First-principles data

Crystal	Space group	Method	mh at 10° to the (001) plane normal [m_0]	mh* along b [m_0]	Effective mass of holes at 10° to the a-axis [m_0]
BiGeF7	P21	r²SCAN	0.70	1.9	3.7